| Compound | Space group | Theory | Result |
|---|---|---|---|
| trigonal Au2AgMg3 | P-3m1 | DFT (r2SCAN) | E_hull 0.0 meV per atom; cohesive energy 2.97 eV per atom; N(EF) 0.26 per eV per atom; unrenormalized Sommerfeld coefficient γ0 3.72 mJ/(mol K²); crystal density 9.02 g/cm^3; formation energy with SOC -0.501 eV per atom |
| orthorhombic Al6Ni | Cmcm | DFT (r2SCAN) | E_hull 84 meV per atom; cohesive energy 3.89 eV per atom; N(EF) 0.40 per eV per atom; unrenormalized Sommerfeld coefficient γ0 6.58 mJ/(mol K²); crystal density 3.49 g/cm^3 |